compound; symmetry; functional; result
IrCoZnGa; F-43m, #216; DFT-PBEsol; volume of the unit cell (Z = 4) 201.5 Å³
CuCd2InS4; I-42m, #121; DFT (r2SCAN); "volume of the unit cell 371.5 Å³; number of formula units Z 2"
CsNaMgO2; C2/c; DFT (LDA); volume of the unit cell (Z = 4) 318.9 Å³
Ga7P2As2Sb3; I-4m2, #119; DFT-PBEsol; "volume of the unit cell (Z = 2) 679.5 Å³; volume per atom 24.27 Å³"